Computed values

Calculations on Pb3S2Te (P63mc) with SevenNet-0 (machine-learned potential) (remark: doubtful: the cell is unstable against strain in DFT) yield a bulk modulus K of 29 GPa. With r²SCAN, we obtain for BCa2Ge2Ir2 (C2/m, monoclinic) a bulk modulus K of 89 GPa. With r²SCAN, we obtain for PtSiSr (P2_13, cubic) a bulk modulus K of 88 GPa. Calculations on CdO6Sr2U (P2_1/c, monoclinic) with r²SCAN yield a bulk modulus K of 117 GPa. Calculations on Hg3Mg3Se5Te (C2/m, monoclinic) with MACE-MPA-0 (machine-learned potential) yield a bulk modulus K of 51 GPa. Calculations on Bi2CoMnO6 (C2/c, monoclinic) with r²SCAN+U yield a bulk modulus K of 131 GPa. Calculations on Co2IrZr3 (Cmmm, orthorhombic) with r²SCAN yield a bulk modulus K of 157 GPa. With SevenNet-l3i5 (machine-learned potential), we obtain for CoMnP (P-62m, hexagonal) a bulk modulus K of 128 GPa. Calculations on K3AlAs2 (P-1) with r²SCAN+rVV10 yield a bulk modulus K of 20 GPa. Calculations on GeV2S4 (P-3m1) with r²SCAN yield a bulk modulus K of 69 GPa. With r²SCAN+U, we obtain for Ba3Mo2O8 (C2, monoclinic) a bulk modulus K of 58 GPa. Calculations on Mg2Hg3ZnS6 (P3m1) with GGA-PBEsol yield a bulk modulus K of 61 GPa. Calculations on MgSr2Zn2 (C2/c, monoclinic) with r²SCAN yield a bulk modulus K of 30 GPa. With r²SCAN, we obtain for Hf3P3Pd4 (Pnma, orthorhombic) a bulk modulus K of 184 GPa. With r²SCAN, we obtain for Bi6O18Ti3W (P1, triclinic) a bulk modulus K of 72 GPa. With r²SCAN+U, we obtain for Ba2FeO6Ru (Fm-3m, cubic) a bulk modulus K of 162 GPa. Calculations on Au2P2Pb (Cmcm, orthorhombic) with r²SCAN yield a bulk modulus K of 92 GPa. With r²SCAN, we obtain for CoNi3 (I4/mmm, tetragonal) a bulk modulus K of 220 GPa. With GGA-PBEsol, we obtain for Hf2NSi (Immm, orthorhombic) a bulk modulus K of 158 GPa. Calculations on Bi6Ca8Sr (R-3, rhombohedral) with r²SCAN+rVV10 yield a bulk modulus K of 31 GPa. Calculations on Cu2LiP2Sm (P-3m1, trigonal) with r²SCAN yield a bulk modulus K of 97 GPa. With r²SCAN, we obtain for La2Ru2Al (C2/c) a bulk modulus K of 84 GPa. With r²SCAN, we obtain for Sr2Ag2Al3 (C2/m) a bulk modulus K of 53 GPa. With PET-OMAD-S (machine-learned potential), we obtain for As6BiPRu4 (Cm, monoclinic) a bulk modulus K of 145 GPa.